Simulation summary

Task: estimate the hybrid DFT (HSE06) result for Rb3NiPu2O9 [P-3m1].
Answer: computed E<sub>g</sub> (direct) 0.48 eV

Task: estimate the r2SCAN+U result for AlCu<sub>2</sub>O<sub>4</sub> [P2/m].
Answer: computed E<sub>g</sub> (direct) 1.44 eV